First-principles data

1. Mg2Pd3Ga2 in C2/m: r2SCAN mean Bader charge (Mg) 1.59 e, mean Bader charge (Pd) -1.26 e, mean Bader charge (Ga) 0.30 e